With r²SCAN, we obtain for orthorhombic ScSn2 (Cmmm) a DOS(EF) of 0.38 per eV per atom.

Calculations on AgIn6Sn (P-1) with r²SCAN yield a DOS(EF) of 0.41 per eV per atom.